{"compound": "MgO2H2(0001)/cubic CdS(111)A junction", "method": "r2SCAN+rVV10", "work of separation per unit area [J/m^2]": 0.152, "minimum interfacial distance [Å]": 2.50, "interface dipole potential step ΔV [eV]": -0.110}
{"compound": "Te3SeO8(001)/TlSbTe2(10-14) junction", "method": "r2SCAN+rVV10", "work of separation per unit area [J/m^2]": 0.28, "minimum interfacial distance [Å]": 3.28, "interface dipole potential step ΔV [eV]": 0.00}
{"compound": "Fm-3m Al(111) on Pbca ZnSb(010), fit 3", "method": "r2SCAN+rVV10", "remark": "this method failed a lab check: work of separation", "work of separation per unit area [J/m^2]": 1.08}
{"compound": "InBi(001)/Ti2AlC(0001) junction", "method": "r2SCAN+rVV10", "work of separation per unit area [J/m^2]": 2.74, "minimum interfacial distance [Å]": 2.83, "contact potential difference Φ(InBi) − Φ(Ti2AlC) [eV]": -0.28}
{"compound": "Fm-3m Au(111) on Pm-3m Ti3AlC(100), fit 3", "method": "r2SCAN+rVV10", "work of separation per unit area [J/m^2]": 3.13, "minimum interfacial distance [Å]": 2.52, "contact potential difference Φ(Au) − Φ(Ti3AlC) [eV]": 1.48}
{"compound": "c-BN(110)/InSb(110) junction", "method": "r2SCAN+rVV10", "work of separation per unit area [J/m^2]": 0.36, "minimum interfacial distance [Å]": 2.49, "interface dipole potential step ΔV [eV]": 0.87}
{"compound": "Pd4Se(100)/CrSb(10-10) junction", "method": "r2SCAN+rVV10", "work of separation per unit area [J/m^2]": 3.02, "minimum interfacial distance [Å]": 2.54, "contact potential difference Φ(Pd4Se) − Φ(CrSb) [eV]": -0.15}
{"compound": "V2Se9(110)/AlInN2(100) [wurtzite (11-20)] junction", "method": "r2SCAN+rVV10", "work of separation per unit area [J/m^2]": 1.07, "minimum interfacial distance [Å]": 1.71, "interface dipole potential step ΔV [eV]": 0.850}
{"compound": "La3TaO7(110)/Li2Te(111) junction", "method": "r2SCAN+rVV10", "work of separation per unit area [J/m^2]": 1.13, "minimum interfacial distance [Å]": 1.85, "interface dipole potential step ΔV [eV]": -1.28}
{"compound": "Bi2Al4O9(100)/CdTe(110) junction", "method": "r2SCAN+rVV10", "work of separation per unit area [J/m^2]": 0.144, "minimum interfacial distance [Å]": 3.43, "interface dipole potential step ΔV [eV]": -0.0235}
{"compound": "Im-3m Cr(110) on C2/m Sc2Si2O7(010)", "method": "r2SCAN+rVV10", "remark": "this method failed a lab check: work of separation", "work of separation per unit area [J/m^2]": 1.49}
{"compound": "C2/m Ga2O3(100) on F-43m GaN(110)", "method": "r2SCAN+rVV10", "work of separation per unit area [J/m^2]": 1.81, "minimum interfacial distance [Å]": 1.84, "interface dipole potential step ΔV [eV]": -0.171}
{"compound": "TiIr3(100)/Ca4Al6O13(100) junction", "method": "r2SCAN+rVV10", "remark": "this method failed a lab check: work of separation", "work of separation per unit area [J/m^2]": 1.38}
{"compound": "hexagonal ZnS(10-10) [4H polytype]/NaBr(110) junction", "method": "r2SCAN+rVV10", "work of separation per unit area [J/m^2]": 0.36, "minimum interfacial distance [Å]": 2.55, "interface dipole potential step ΔV [eV]": 1.07}
{"compound": "NiS(11-20)/Li2Te(110) junction, lattice match 2", "method": "r2SCAN+rVV10", "remark": "this method failed a lab check: work of separation", "work of separation per unit area [J/m^2]": 0.544}
{"compound": "V3B4(001)/MgF2(100) junction", "method": "r2SCAN+rVV10", "remark": "this method failed a lab check: work of separation", "work of separation per unit area [J/m^2]": 1.17}
{"compound": "P-4m2 AlInP2(112) [zincblende (110)] on F-43m SiGe(110), fit 2", "method": "r2SCAN+rVV10", "work of separation per unit interface area [J/m^2]": 2.47, "minimum distance across the interface [Å]": 2.27}
{"compound": "Ar(111)/ThSiO4(100) junction", "method": "r2SCAN+rVV10", "work of separation per unit area [J/m^2]": 0.214, "minimum interfacial distance [Å]": 3.37, "interface dipole potential step ΔV [eV]": -0.536}
{"compound": "AlGaN2(100) [wurtzite (11-20)]/ZnSnF6(01-12) junction", "method": "r2SCAN+rVV10", "work of separation per unit area [J/m^2]": 2.29, "minimum interfacial distance [Å]": 1.76, "interface dipole potential step ΔV [eV]": -2.72}
{"compound": "VRh3(110)/TaAs2(100) junction", "method": "r2SCAN+rVV10", "work of separation per unit area [J/m^2]": 4.01, "minimum interfacial distance [Å]": 2.34, "contact potential difference Φ(VRh3) − Φ(TaAs2) [eV]": -0.567}
{"compound": "Pm-3m ScAl3(100) on Pnma NiGe(001)", "method": "r2SCAN+rVV10", "work of separation per unit area [J/m^2]": 2.54, "minimum interfacial distance [Å]": 2.42, "contact potential difference Φ(ScAl3) − Φ(NiGe) [eV]": -0.91}
{"compound": "ZrSiSe(001)/Ru(0001) junction, lattice match 3", "method": "r2SCAN+rVV10", "work of separation per unit area [J/m^2]": 1.96, "minimum interfacial distance [Å]": 2.42, "contact potential difference Φ(ZrSiSe) − Φ(Ru) [eV]": -0.176}
{"compound": "RuAl(110) on Zr-ended SrZrO3(010) (orthorhombic perovskite structure)", "method": "r2SCAN+rVV10", "remark": "this method failed a lab check: a work of adhesion's change between two substrates", "interface separation energy [J/m^2]": 1.44, "work of adhesion (capped at twice the metal surface energy) [J/m^2]": 1.44, "contact angle θ [°]": 118}
{"compound": "NaHoS2(10-14)/PtP2(110) junction, lattice match 2", "method": "r2SCAN+rVV10", "work of separation per unit area [J/m^2]": 0.754, "minimum interfacial distance [Å]": 2.16, "interface dipole potential step ΔV [eV]": -1.40}
{"compound": "Cu(001) on PdCoO2(01−11) (delafossite structure)", "method": "r2SCAN+rVV10", "remark": "this method failed its lab check", "interface separation energy [J/m^2]": 2.26, "work of adhesion (capped at twice the metal surface energy) [J/m^2]": 2.26, "contact angle θ [°]": 83}
{"compound": "Ni3Ge(110)/In2O3(110) junction", "method": "r2SCAN+rVV10", "remark": "this method failed a lab check: work of separation", "work of separation per unit area [J/m^2]": 2.73}
{"compound": "Im-3m Li(110) on P6/mmm TaB2(10-11), fit 2", "method": "r2SCAN+rVV10", "work of separation per unit area [J/m^2]": 2.14, "minimum interfacial distance [Å]": 2.22, "contact potential difference Φ(Li) − Φ(TaB2) [eV]": -1.26}
{"compound": "Cu3VSe4(110)/LiO(11-20) junction", "method": "r2SCAN+rVV10", "work of separation per unit area [J/m^2]": 0.877, "minimum interfacial distance [Å]": 1.92, "interface dipole potential step ΔV [eV]": 0.676}
{"compound": "Au(111)/cubic ZnS(111)B junction, lattice match 3", "method": "r2SCAN+rVV10", "remark": "this method failed a lab check: work of separation", "work of separation per unit area [J/m^2]": 0.897}
{"compound": "Os(0001) on TaN-ended Ta2N(11−21) (ε-Fe2N structure)", "method": "r2SCAN+rVV10", "interface separation energy [J/m^2]": 5.16, "work of adhesion (capped at twice the metal surface energy) [J/m^2]": 5.16, "contact angle θ [°]": 65.4, "interlayer distance at the interface [Å]": 2.18}
{"compound": "CuTe(001)/WS2(0001) junction", "method": "r2SCAN+rVV10", "remark": "this method failed a lab check: work of separation", "work of separation per unit area [J/m^2]": 0.306}
{"compound": "Ni3P(110)/cubic ZnS(110) junction", "method": "r2SCAN+rVV10", "remark": "this method failed a lab check: work of separation", "work of separation per unit area [J/m^2]": 0.949}